Formula; Symmetry; Functional; Remark; Magnetic moment per formula unit [μB]
trigonal W₄Mo₂O₁₅F₃; P3̄m1; PBEsol; -; 0.00
trigonal BaLa₂O₂; P3̄m1; r²SCAN; -; 0.00
trigonal Co₈Pt; P3̄1m; r²SCAN; -; 15.42
tetragonal Ti₃Cu₄; I4/mmm; BLYP; -; 0.38
triclinic C₈H₂₈F₆N₂O₄V₂; P1̄; r2SCAN+D3(BJ)+SOC; another spin order may be lower; 2.0
trigonal Mn₂Ga₂S₅; P3̄m1; r2SCAN+rVV10; -; 0.00
tetragonal Sr₂FeIr₄Ge₃; P4̄m2; PBEsol; another spin order may be lower; 3.09
monoclinic Na₃LiNpO₅; Cm; PBEsol+SOC; another spin order may be lower; 0.81
tetragonal UGeO₄; I4₁/amd; r²SCAN; other calculations of this phase find no net moment; 2.00
rhombohedral zinc phosphorus triselenide; R3̄; r²SCAN; -; 0.00
NaCoAs3O9; Cc; PBE+U; another spin order may be lower; 3.00
trigonal Zr₅Cd₂B₈; P3̄m1; r²SCAN; -; 0.00